Calculated properties

When CuCd2GaTe4 (I-42m) is calculated with HSE, the calculated Eg^dir is 1.29 eV and the calculated band gap with SOC is 1.01 eV.

We ran r²SCAN on Sr4Sn4O11 (P1) (remark: signs depend on the cell's orientation) and found that its Pockels coefficient r42 is 1.31 pm/V, its Pockels coefficient r51 is 0.95 pm/V, its Pockels coefficient r43 is -0.90 pm/V, its Pockels coefficient r41 is -0.63 pm/V, its Pockels coefficient r53 is 0.58 pm/V and its Pockels coefficient r52 is 0.16 pm/V.